{"formula": "Co3PtNi2", "sg": "No. 10", "xc": "r2SCAN+rVV10", "calculated band gap [eV]": 0.00}